Calculated properties

Formula, Symmetry, Theory, Energy above the ground-state hull [meV atom⁻¹], Cohesive energy per atom [eV atom⁻¹], Electronic DOS g(EF) [per eV per atom], Unrenormalised electronic heat capacity coefficient [mJ/(mol K²)], ρ [g cm⁻³], E_form (SOC) [eV atom⁻¹]
NiPtCuZn, F-43m, r²SCAN, 61, 4.19, 0.20, 1.88, 12.62, -0.251
Ir6In5B2, P-62m, r²SCAN, 26, 5.43, 0.55, 17.0, 13.48, -0.256